When Ac1 Nb1 O4 (space group Cmc2$_{1}$, no. 36) is calculated with G₀W₀@r2SCAN, the least direct gap by G0W0 from r2SCAN is 4.69 eV and the excess of the least direct gap over the band gap by G0W0 from r2SCAN is 0.14 eV.